1. Mo2MgO5(110) slab in Cmcm, orthorhombic, terminated by 2 O, with O beneath: r²SCAN+U offset of the empty surface band minimum below the bulk CBM 0.27 eV, half the trace of the surface stress tensor (tensile positive) 0.9 N/m
2. ZnBe3O4 in I-42m, (102) surface, ending in O over ZnBe3O2: r²SCAN offset of the empty surface band minimum below the bulk CBM 0.80 eV, half the trace of the surface stress tensor (tensile positive) -0.2 N/m
3. CuAu-ordered copper aluminum sulfide(001) slab, terminated by half a plane of Cu, with S beneath: r²SCAN offset of the empty surface band minimum below the bulk CBM 0.29 eV, half the trace of the surface stress tensor (tensile positive) -0.2 N/m
4. Sr3Te2Se(10-10) slab in P-3m1, trigonal, terminated by Sr (out of SrTe), with Te (out of SrTe) and SrSe beneath: r²SCAN+rVV10 offset of the empty surface band minimum below the bulk CBM 0.47 eV, half the trace of the surface stress tensor (tensile positive) -0.5 N/m